DFT results

tetragonal In(001) on a cubic ThTe(110) substrate by r²SCAN+rVV10 => work of separation W_sep 1.50 J/m2, minimum atom–atom distance between film and substrate 3.29 Å, contact potential difference Φ(In) − Φ(ThTe) 1.36 eV